Computed values

formula  method  remark  Schottky barrier Φ<sub>n</sub> [eV]  Schottky barrier Φ<sub>p</sub> [eV]
Pm-3m SrMg(111) on I41/a SrAu2O4(100)  r2SCAN+rVV10 with HSE06 band edges  this method failed a lab check: a barrier's change between two metals on one substrate  0.277  2.85
film of NbIr<sub>3</sub>(110) [Pm-3m] on AlInP<sub>2</sub>(100) [P-4m2] [zincblende (110)]  r2SCAN+rVV10 with HSE06 band edges  this method failed a lab check: a barrier's change between two metals on one substrate  1.05  1.13